Calculated properties

## Ca3TeS2 (space group P-3m1), at 300 K
r²SCAN+rVV10 results
lattice contribution to the thermal conductivity: 6.6 W/mK
isotope-pure lattice thermal conductivity (LTC): 6.9 W/mK
κ_lat (grain size 100 nm): 4.5 W/mK
phonon thermal diffusivity: 4.3 mm²/s
isochoric heat capacity per unit volume: 1.52 MJ/(m³ K)
heat-capacity-weighted anharmonic phonon linewidth as a percentage of frequency: 0.99

## TaRu/germanium(111) interface
r²SCAN with HSE06 band edges results
remark: this method failed its lab check
Schottky barrier to the conduction band: 0.51 eV
Schottky barrier to the valence band: 0.14 eV

## BaS2O7 (space group P-1)
HSE results
electronic contribution to the dielectric constant: 2.08
index of refraction (n): 1.44
birefringence Δn: 0.021
sub-bandgap reflectance: 0.033
electronic polarizability α_e: 12.0 Å³ per formula unit

## Ga2Al2B3N7 (space group Imm2)
SevenNet-0 (machine-learned potential) results
Debye temperature (elastic): 922.4 K

## CaCuBi (space group Pnma), neutral Cu vacancy, 24-atom cell
GGA-PBEsol results
remark: doubtful: the result may have an error that comes from the set-up or the analysis
mean outward displacement of first-shell atoms from the defect site: -0.074 Å

## BaTaO3 (space group Pm-3m)
r²SCAN results
450 nm reflectance: 1 %
550 nm reflectance: 21 %
633 nm reflectance: 58 %
650 nm reflectance: 75 %

## MgGa2SnAs4 (space group I-42m), holes in the valence band
HSE06 with spin–orbit coupling results
peak relaxation-time-normalized power factor at 300 K: 8.0 ×10¹⁰ W/(m K² s)
peak relaxation-time-normalized power factor at 600 K: 29 ×10¹⁰ W/(m K² s)
peak relaxation-time-normalized power factor at 900 K: 57 ×10¹⁰ W/(m K² s)

## Mg2Pd3Ga2 (space group C2/m)
r²SCAN results
electric field gradient V_zz at Mg: 0.43 ×10²¹ V/m²
Mg quadrupolar asymmetry parameter η_Q: 0.31
modulus of the magnesium nuclear quadrupole coupling e²Qq/h: 2.07 MHz
highest NQR transition frequency for Mg: 0.611 MHz
electric field gradient V_zz at Ga: 5.22 ×10²¹ V/m²
Ga quadrupolar asymmetry parameter η_Q: 0.26

## RbFeCl3·2H2O (space group Pcca)
r²SCAN+U results
energy above hull (E_hull): 0.0 meV per atom
crystal density: 2.70 g/cm3

## AgMnCr4Se8 (space group F-43m)
r²SCAN results
saturation magnetic polarisation J_s: 0.62 T
spin polarization P at the Fermi energy: 100 %

## (001)-oriented BaCaV2O7 surface (space group Pnma), O-terminated, with O and O beneath, from the bulk band edges
r²SCAN results
surface electron affinity χ: 4.11 eV

## YCo3Ga2 (space group P6/mmm)
r²SCAN results
interband ε_2 at 3 eV: 12
interband ε_2 at 5 eV: 8.3

## Sr2Cu2O5 (space group Pbam), 3d core orbital of strontium, reference: strontium, in space group 225
r²SCAN results
electron binding energy with the Fermi level taken as zero: 130.53 eV
binding energy shift ΔE_B: -3.67 eV
initial-state contribution to the core-level shift: -4.79 eV
core-hole screening contribution to the binding energy shift: 1.11 eV

## Sc2SbTe (space group R3m)
r²SCAN+rVV10 results
shear modulus: 39.5 GPa
elastic modulus: 99.6 GPa
ν: 0.26
crystal density: 5.53 g/cm3
bulk modulus of elasticity: 68.8 GPa
A^U: 0.38

## SbGaCl6 (space group R-3)
LMBJ results
directionally averaged hole effective mass (harmonic mean): 1.998 m0

## La2NiGeO6 (space group P21/c)
r²SCAN+U results
energy above hull (E_hull): 0.0 meV per atom
crystal density: 7.11 g/cm3